[the Bethe-Salpeter equation for an X-ray absorption spectrum (on r2SCAN's bands)] ClO3F (space group #160): cross-section at the first peak of the F K edge by the Bethe-Salpeter equation = 3.74 Mb